{"compound": "Co2NbZr", "space_group": "#11", "method": "r2SCAN", "magnitude of e²qQ/h at the Nb site [MHz]": 26.0, "Nb NQR frequency ν_NQR (highest line) [MHz]": 4.25}
{"compound": "Bi2InFr3", "space_group": "#72", "method": "r2SCAN+rVV10", "magnitude of e²qQ/h at the Bi site [MHz]": 602, "Bi NQR frequency ν_NQR (highest line) [MHz]": 100}